hexagonal Th6TcIn2 (space group P-62m) by r2SCAN → energy above hull 0.0 meV/atom, cohesive energy 5.45 eV/atom, states at Fermi level 0.83 per eV per atom, unenhanced Sommerfeld coefficient 17.55 mJ/(mol K²), density 10.92 g/cm³, formation energy with spin-orbit coupling -0.273 eV/atom
CrFeSb4 (space group P2/m) by r2SCAN → energy above hull 70 meV/atom, cohesive energy 3.03 eV/atom, states at Fermi level 0.53 per eV per atom, unenhanced Sommerfeld coefficient 7.50 mJ/(mol K²), density 7.48 g/cm³, formation energy with spin-orbit coupling 0.022 eV/atom
orthorhombic In3Ga4Sn4 (space group Amm2) by r2SCAN → energy above hull 144 meV/atom, cohesive energy 2.73 eV/atom, states at Fermi level 0.44 per eV per atom, unenhanced Sommerfeld coefficient 11.3 mJ/(mol K²), density 6.88 g/cm³, formation energy with spin-orbit coupling 0.146 eV/atom
monoclinic MnCoSi2 (space group P2_1) by r2SCAN → energy above hull 51 meV/atom, cohesive energy 4.69 eV/atom, states at Fermi level 0.30 per eV per atom, unenhanced Sommerfeld coefficient 2.84 mJ/(mol K²), density 6.35 g/cm³
monoclinic Ca4NiPt (space group C2/c) by r2SCAN → energy above hull 74 meV/atom, cohesive energy 3.51 eV/atom, states at Fermi level 0.49 per eV per atom, unenhanced Sommerfeld coefficient 6.96 mJ/(mol K²), density 4.24 g/cm³, formation energy with spin-orbit coupling -0.382 eV/atom
hexagonal Sc3Zr3RuTe2 (space group P-62m) by r2SCAN → energy above hull 38 meV/atom, cohesive energy 5.18 eV/atom, states at Fermi level 0.89 per eV per atom, unenhanced Sommerfeld coefficient 18.90 mJ/(mol K²), density 6.41 g/cm³, formation energy with spin-orbit coupling -0.728 eV/atom
Sc2Pt4AlGe (space group Amm2) by r2SCAN → energy above hull 43 meV/atom, cohesive energy 5.92 eV/atom, states at Fermi level 0.28 per eV per atom, unenhanced Sommerfeld coefficient 5.28 mJ/(mol K²), density 12.2 g/cm³, formation energy with spin-orbit coupling -1.108 eV/atom
Ni2Zr3B2N3 (space group I4/mmm) by r2SCAN → energy above hull 51 meV/atom, cohesive energy 6.60 eV/atom, states at Fermi level 0.28 per eV per atom, unenhanced Sommerfeld coefficient 6.7 mJ/(mol K²), density 7.10 g/cm³